First-principles data

Crystal; Space group; Case; Method; Remark; Result; experiment
TiWRuC; P-6m2; -; SCAN; -; density of states within about 0.2 eV of the Fermi level 0.461 states/eV per atom; -
TiPtTe4; P2/m; -; vdW-DF-C09; -; density of states within about 0.2 eV of the Fermi level 0.601 states/eV per atom; -
WCoPt; Imm2; (010) facet, 9.2 Å film; LDA; -; "density of states within about 0.2 eV of the Fermi level 1.196 states/eV per atom; spin polarisation near the Fermi level -23.23 %; largest spin moment on one atom 1.388 μB"; -
Pd5SnSe2; I4/mmm; +3% biaxial strain in the (001) plane, other dimensions held; HSE06+D3(BJ); -; "density of states within about 0.2 eV of the Fermi level 0.408 states/eV per atom; mean in-plane stress, positive in tension 4.761 GPa"; -
NbCu2; P6/mmm; (11-20) facet, 10.6 Å film; r²SCAN; -; density of states within about 0.2 eV of the Fermi level 0.736 states/eV per atom; -
GaAl2P3; Immm; -; WC; -; density of states within about 0.2 eV of the Fermi level 0.434 states/eV per atom; -
BaMgAu2; R-3m; -; HSE03; -; "density of states within about 0.2 eV of the Fermi level 0.449 states/eV per atom; mean Fermi velocity 7.029 10⁵ m/s; shear modulus (Hill average) 19.64 GPa; Young's modulus (Hill average) 51.15 GPa; elastic constant C11 81.93 GPa; elastic constant C12 37.73 GPa"; -
TiMoP2; P63/mmc; -; LDA; -; density of states within about 0.2 eV of the Fermi level 0.473 states/eV per atom; -
CoW; Pm-3m; on the lattice of CoFe; SCAN; -; "density of states within about 0.2 eV of the Fermi level 0.663 states/eV per atom; spin polarisation near the Fermi level 15.67 %; largest spin moment on one atom 1.631 μB"; -
Sc4In2N; I4/mmm; -; r2SCAN+rVV10; -; density of states within about 0.2 eV of the Fermi level 0.601 states/eV per atom; -
TiMo2; -; (110)-oriented slab, about 11 Å thick, with Al for the outermost Ti; SOGGA; -; density of states within about 0.2 eV of the Fermi level 0.910 states/eV per atom; -
InPdAu6; I4/mmm; -; LDA (VWN); -; density of states within about 0.2 eV of the Fermi level 0.320 states/eV per atom; -
alpha-tungsten carbide; -; -; r²SCAN; -; "density of states within about 0.2 eV of the Fermi level 0.132 states/eV per atom; shear modulus (Hill average) 296.6 GPa; Young's modulus (Hill average) 714.8 GPa; elastic constant C11 737.5 GPa; elastic constant C12 239.6 GPa; elastic constant C13 176.7 GPa"; shear modulus 270 GPa (298 K), Young's modulus 710 GPa, C11 720 GPa (single crystal), C12 254 GPa (single crystal), C13 267 GPa (single crystal)
Pd5Cu3; I4mm; on the lattice of Ag5Cu3; vdW-DF-cx; -; density of states within about 0.2 eV of the Fermi level 1.147 states/eV per atom; -
ScIrAl2; Cmcm; (001) facet, 10.5 Å film; r²SCAN; -; density of states within about 0.2 eV of the Fermi level 0.495 states/eV per atom; -
TiTa2Nb3; P4/mmm; on the lattice of TiTa2Mo3; r²SCAN; -; density of states within about 0.2 eV of the Fermi level 1.437 states/eV per atom; -
Mg3CuGa3Ge2; P-62m; -; r2SCAN+SOC; -; density of states within about 0.2 eV of the Fermi level 0.255 states/eV per atom; -
ZrHfNbN3; P3m1; -2.25% biaxial strain in the (0001) plane, other dimensions held; r²SCAN; -; "density of states within about 0.2 eV of the Fermi level 0.322 states/eV per atom; energy relative to the unstrained cell 24.75 meV/atom; mean in-plane stress, positive in tension -16.15 GPa"; -
HfIn2Tl; I-4m2; -; HISS; -; "density of states within about 0.2 eV of the Fermi level 0.267 states/eV per atom; mean Fermi velocity 8.995 10⁵ m/s; shear modulus (Hill average) 45.86 GPa; Young's modulus (Hill average) 116.5 GPa; elastic constant C11 132.2 GPa; elastic constant C12 79.81 GPa"; -
HfCuNiAl; F-43m; -; TPSS; -; "density of states within about 0.2 eV of the Fermi level 0.428 states/eV per atom; mean Fermi velocity 4.178 10⁵ m/s"; -
SrPt2SnAs; P21/m; (010) surface, 4.5 Å film; HSE06; -; density of states within about 0.2 eV of the Fermi level 0.237 states/eV per atom; -
Ni5GaP; P4/mmm; +1.6% biaxial strain in the (100) plane, other dimensions held; SCAN+rVV10; -; density of states within about 0.2 eV of the Fermi level 0.184 states/eV per atom; -
CoV; Pm-3m; -; PBEsol; -; "density of states within about 0.2 eV of the Fermi level 1.083 states/eV per atom; mean Fermi velocity 2.575 10⁵ m/s; spin polarisation near the Fermi level 67.52 %; largest spin moment on one atom 1.177 μB"; -
LuAuSi; P63/mmc; -; r2SCAN+D3(BJ); doubtful; density of states within about 0.2 eV of the Fermi level 0.305 states/eV per atom; -